With r²SCAN, we obtain for Ca₂Pd₃PtSi₄ (space group P-4m2) an imaginary dielectric function ε2 (interband only) at 0.5 eV of 55, an imaginary dielectric function ε2 (interband only) at 0.75 eV of 59, an imaginary dielectric function ε2 (interband only) at 1 eV of 39, an imaginary dielectric function ε2 (interband only) at 1.25 eV of 26, an imaginary dielectric function ε2 (interband only) at 1.5 eV of 18 and an imaginary dielectric function ε2 (interband only) at 2 eV of 11.
Calculations on Zr6GaBi (space group Pm-3) with r²SCAN yield an imaginary dielectric function ε2 (interband only) at 0.5 eV of 107, an imaginary dielectric function ε2 (interband only) at 0.75 eV of 55, an imaginary dielectric function ε2 (interband only) at 1 eV of 43, an imaginary dielectric function ε2 (interband only) at 1.25 eV of 33, an imaginary dielectric function ε2 (interband only) at 1.5 eV of 25 and an imaginary dielectric function ε2 (interband only) at 2 eV of 21.
Calculations on YbMgGe (space group Pnma) with r²SCAN yield an imaginary dielectric function ε2 (interband only) at 3 eV of 17 and an imaginary dielectric function ε2 (interband only) at 5 eV of 7.3.
With r²SCAN, we obtain for VMn₄Al₃ (space group P4/mmm) an imaginary dielectric function ε2 (interband only) at 0.5 eV of 45, an imaginary dielectric function ε2 (interband only) at 0.75 eV of 23, an imaginary dielectric function ε2 (interband only) at 1 eV of 19, an imaginary dielectric function ε2 (interband only) at 1.25 eV of 22, an imaginary dielectric function ε2 (interband only) at 1.5 eV of 21 and an imaginary dielectric function ε2 (interband only) at 2 eV of 18.